PdBr2 in C2/c, no. 15, valence-band holes / r2SCAN + spin-orbit coupling (remark: The undoped crystal's own electrons and holes change the coefficient by 10 μV/K or more up to 10¹⁸ per cm³ at 600 K and up to 10¹⁹ at 900 K, and the second set's often at heavier doping and lower temperature too. Those values, of which some even have their sign reversed, hang on the gap, and on giving electrons and holes the same relaxation time. r2SCAN usually makes a gap too narrow. HSE06 gives these bands a gap of 1.84 eV) / peak thermoelectric power factor per relaxation time at room temperature 8.9 ×10¹⁰ W/(m K² s) / peak thermoelectric power factor per relaxation time at 600 K 19 ×10¹⁰ W/(m K² s) / peak thermoelectric power factor per relaxation time at 900 K 24 ×10¹⁰ W/(m K² s)
ScCuCaTe2Se in Cmcm, no. 63, negative charge carriers (e⁻) / HSE06 + spin-orbit coupling / highest power factor normalised by the relaxation time at 600 K with a Seebeck coefficient of magnitude no less than 100 microvolts per K 10 ×10¹⁰ W/(m K² s)
WBaO4-II, negative charge carriers (e⁻) / r2SCAN + spin-orbit coupling (remark: The electrons are so heavy that they may hop rather than move in bands, which the calculation assumes) / peak thermoelectric power factor per relaxation time at room temperature 4.0 ×10¹⁰ W/(m K² s)
chalcopyrite SnZnSb2, negative charge carriers (e⁻) / r2SCAN + spin-orbit coupling (remark: The undoped crystal's own electrons and holes change the coefficient by 10 μV/K or more up to 10¹⁹ per cm³ at 600 K and up to 10¹⁹ at 900 K, and the second set's often at heavier doping and lower temperature too. Those values hang on the gap, and on giving electrons and holes the same relaxation time. r2SCAN usually makes a gap too narrow) / peak thermoelectric power factor per relaxation time at room temperature 11 ×10¹⁰ W/(m K² s) / peak thermoelectric power factor per relaxation time at 600 K 39 ×10¹⁰ W/(m K² s) / peak thermoelectric power factor per relaxation time at 900 K 72 ×10¹⁰ W/(m K² s)
Sn2Zn2SbP3 in C2, no. 5, negative charge carriers (e⁻) / HSE06 + spin-orbit coupling / peak thermoelectric power factor per relaxation time at room temperature 9.4 ×10¹⁰ W/(m K² s) / peak thermoelectric power factor per relaxation time at 600 K 37 ×10¹⁰ W/(m K² s) / peak thermoelectric power factor per relaxation time at 900 K 73 ×10¹⁰ W/(m K² s)
tetragonal inverse spinel Zn2GeO4, valence-band holes / r2SCAN + spin-orbit coupling / peak thermoelectric power factor per relaxation time at room temperature 28 ×10¹⁰ W/(m K² s) / peak thermoelectric power factor per relaxation time at 600 K 46 ×10¹⁰ W/(m K² s) / peak thermoelectric power factor per relaxation time at 900 K 48 ×10¹⁰ W/(m K² s)
Ta2CaBaO7 in Immm, no. 71, negative charge carriers (e⁻) / r2SCAN + spin-orbit coupling / highest power factor normalised by the relaxation time at room temperature with a Seebeck coefficient of magnitude no less than 100 microvolts per K 7.4 ×10¹⁰ W/(m K² s)
Rb2P3 in Fmmm, no. 69, negative charge carriers (e⁻) / r2SCAN + spin-orbit coupling (remark: The undoped crystal's own electrons and holes change the coefficient by 10 μV/K or more up to 10¹⁸ per cm³ at 900 K, and the second set's often at heavier doping and lower temperature too. Those values hang on the gap, and on giving electrons and holes the same relaxation time. r2SCAN usually makes a gap too narrow. HSE06 gives these bands a gap of 1.35 eV) / peak thermoelectric power factor per relaxation time at room temperature 5.0 ×10¹⁰ W/(m K² s) / peak thermoelectric power factor per relaxation time at 600 K 13 ×10¹⁰ W/(m K² s) / peak thermoelectric power factor per relaxation time at 900 K 22 ×10¹⁰ W/(m K² s)
Ba3P3N7 in P2/c, no. 13, negative charge carriers (e⁻) / HSE06 + spin-orbit coupling / peak thermoelectric power factor per relaxation time at room temperature 9.6 ×10¹⁰ W/(m K² s) / peak thermoelectric power factor per relaxation time at 600 K 17 ×10¹⁰ W/(m K² s) / peak thermoelectric power factor per relaxation time at 900 K 20 ×10¹⁰ W/(m K² s)
RuAsP in Pmn21, holes / HSE06 + spin-orbit coupling / peak thermoelectric power factor per relaxation time at room temperature 21 ×10¹⁰ W/(m K² s) / peak thermoelectric power factor per relaxation time at 600 K 70 ×10¹⁰ W/(m K² s) / peak thermoelectric power factor per relaxation time at 900 K 120 ×10¹⁰ W/(m K² s)
Ca5Si2N6 in C2/m, no. 12, negative charge carriers (e⁻) / r2SCAN + spin-orbit coupling / peak thermoelectric power factor per relaxation time at room temperature 8.8 ×10¹⁰ W/(m K² s) / peak thermoelectric power factor per relaxation time at 600 K 21 ×10¹⁰ W/(m K² s) / peak thermoelectric power factor per relaxation time at 900 K 33 ×10¹⁰ W/(m K² s)
SrBaGe in Pnma, no. 62, valence-band holes / r2SCAN + spin-orbit coupling (remark: The undoped crystal's own electrons and holes change the coefficient by 10 μV/K or more up to 10¹⁸ per cm³ at 300 K, up to 10¹⁹ at 600 K and up to 10²⁰ at 900 K, and the second set's often at heavier doping and lower temperature too. Those values, of which some even have their sign reversed, hang on the gap, and on giving electrons and holes the same relaxation time. r2SCAN usually makes a gap too narrow. HSE06 gives these bands a gap of 0.36 eV) / peak thermoelectric power factor per relaxation time at room temperature 4.0 ×10¹⁰ W/(m K² s) / peak thermoelectric power factor per relaxation time at 600 K 8.9 ×10¹⁰ W/(m K² s)